compound  space group  system  functional  result
U4Os7B6  Im-3m  -  r²SCAN  incompressibility 256 GPa
Ba6SrZr(BO3)6  R-3  -  r²SCAN  mean onsite force constant of the barium atoms 103 N/m; mean onsite force constant of the strontium atoms 123 N/m; mean onsite force constant of the zirconium atoms 381 N/m; mean onsite force constant of the boron atoms 595 N/m; mean onsite force constant of the oxygen atoms 283 N/m
IrPtCu2  R-3m  -  r²SCAN  electric field gradient (EFG) V_zz at copper nuclei -2.06 ×10²¹ V/m²; asymmetry parameter η of the Cu EFG tensor 0.00; magnitude of C_Q(Cu) 11.0 MHz; highest zero-field quadrupole resonance frequency of the Cu nuclei 5.49 MHz
LuIr3B2  P6/mmm  (10-10) slab, top layer B, then 2 Ir  r²SCAN  vacuum work function 5.32 eV
TiRhPdZn  F-43m  -  r²SCAN  imaginary part of the interband dielectric function at 0.5 eV 49; imaginary part of the interband dielectric function at 0.75 eV 35; imaginary part of the interband dielectric function at 1 eV 24; imaginary part of the interband dielectric function at 1.25 eV 21; imaginary part of the interband dielectric function at 1.5 eV 19; imaginary part of the interband dielectric function at 2 eV 18
C14H9CuNO5  P2_1  -  r2SCAN+rVV10  second-order elastic constant C46 5.2 GPa
Cd2TeO5  C2/c  -  r²SCAN  E above hull 13 meV per atom; cohesive energy per atom 3.58 eV per atom; theoretical density 6.97 g/cm3; E_form (SOC) -1.244 eV per atom
LiZrRuSb  F-43m  -  r²SCAN  average electron effective mass 0.52 m_0